DFT results

Calculations on Zr12AuIn3 [P4/mmm] with DFT-r2SCAN yield a reflectance (450 nm) of 51 %, a reflectance (550 nm) of 57 %, a reflectance (633 nm) of 60 % and a reflectance (650 nm) of 61 %.

Calculations on Ca2BiTaO6 [R-3] with DFT-r2SCAN yield a calculated least direct gap with spin-orbit coupling of 2.31 eV.

Calculations on Mn6Zn2CN [P4/mmm] with DFT-r2SCAN yield a magnetisation of 0.54 T and a spin polarisation at Fermi level of 15 %.

With DFT-r2SCAN, we obtain for V2CoB2 [P4/mbm] a resistivity times mean free path along worst axis of 17.7 ×10⁻¹⁶ Ω m² and a spin polarisation of current of 14 %.

Calculations on Ni2ZnSi2 [P-3m1] with DFT-r2SCAN yield a colour CIELAB (L*) of 75, a colour CIELAB (a*) of -2, a colour CIELAB (b*) of -2 and a colour CIELAB (C*) of 3.

Calculations on LiCu2O2 [Pnma] with DFT-r2SCAN yield a bulk modulus of 101 GPa.

With DFT-r2SCAN, we obtain for Y8C3O2 [C2/m] a resistivity times mean free path along worst axis of 39.8 ×10⁻¹⁶ Ω m².

With r2SCAN+rVV10, we obtain for La3SbS6 [Cmc21] (remark: has imaginary modes; without LO-TO splitting) a highest zone-center phonon frequency of 321 cm-1.

With DFT-r2SCAN, we obtain for Cs3Ag2AuBi2 [C2/m] a density of 6.58 g/cm³, an energy above competing phases of 14 meV/atom and a cohesive energy of 2.36 eV/atom.

With r2SCAN+rVV10 with HSE06 band edges, we obtain for a NaBr(100) [Fm-3m]/Cs2O(0001) [R-3m] stack a valence offset (film less substrate) of -4.39 eV and a conduction offset (film less substrate) of -1.32 eV.

Calculations on NiRh4Al3 (001) [P4/mmm] (NiAl-terminated, with 2 Rh beneath) with DFT-r2SCAN yield a work function of 3.9 eV.

Calculations on Pd5Ag2Au2 [P-1] with DFT-r2SCAN (remark: metallic, and in good metals electrons carry most of the heat) yield a bulk over shear modulus of 3.39, a longitudinal sound speed of 4.07 km/s, a transverse sound speed of 1.87 km/s, a mean sound speed of 2.11 km/s, a Debye temperature of 249 K and a minimum lattice thermal conductivity of 0.69 W/(m K).

With DFT-r2SCAN, we obtain for Rb3Nb(O2)4 (rubidium tetraperoxoniobate) [I-42m] a strongest infrared line of 533 cm-1, a strongest infrared line's intensity of 851 km/mol, a total infrared intensity of 2581 km/mol and a highest polar longitudinal frequency of 893 cm-1.

With DFT-r2SCAN, we obtain for Co2Si3 [P-4c2] a calculated band gap of 0.0 eV.

With r2SCAN+rVV10, we obtain for a film of Ni(111) [Fm-3m] on Mg(0001) [P63/mmc] a work of separation of 2.91 J/m², a shortest distance across of 2.43 Å and a contact potential of 1.25 eV.

Calculations on Sc2RhZn [P4/mmm] with DFT-HSE06 yield a lowest optical phonon at the zone centre (negative if imaginary) of 121.2 cm⁻¹.

Calculations on MgVBr4 [P2/m] with r2SCAN+U+rVV10 yield a mean electron effective mass of 5.20 m_e.

Calculations on Ni2PtCu3 [R-3m] with r2SCAN with spin–orbit coupling yield a magnetic anisotropy constant of 0.79 MJ/m³, a magnetic anisotropy energy of 0.18 meV per magnetic atom, a magnetic anisotropy field of 9.1 T, a magnetic hardness parameter of 4.57, a bound on the energy product of 9 kJ/m³ and a spin magnetisation of 0.22 T.

Calculations on Ba3(CO3)Cl4 (001) [Pnma] (Cl-terminated, with Ba beneath, from the bulk band edges) with DFT-HSE06 yield a surface electron affinity of 0.3 eV.

With DFT-r2SCAN, we obtain for AgCuGa2Te3S [Cm] a formation energy of -0.4 eV/atom.

With DFT-PBEsol, we obtain for MnPd5 [Cmmm] a lowest optical phonon at the zone centre (negative if imaginary) of 128.3 cm⁻¹.

Calculations on ZnCo2SbO6 [P1] with r2SCAN+U yield a nearest neighbours (Co–O) of 1.93 Å, a nearest neighbours (Sb–O) of 1.95 Å and a nearest neighbours (Zn–O) of 1.98 Å.

Calculations on LiCaMg4Cr4Si5O20(AsO4) [I-4c2] with r2SCAN+U yield a lead of parallel spins over the best other order of -1 meV per magnetic atom.

With DFT-r2SCAN, we obtain for TaNb2C3 (001) [C2/m] (terminated by a half-occupied layer of Nb, with 3 C beneath) an outer atoms move out from slab middle (Nb) of -0.31 Å.